Simulation summary

* La4PbGeI4 (space group C2/m): HSE06+D3 cell volume (20 atoms) 792.1 Å³, volume per atom 39.60 Å³
* AlIn5N3As3 (space group Cm): SevenNet-0 (machine-learned potential) unit cell volume 498.0 Å³, number of formula units Z 2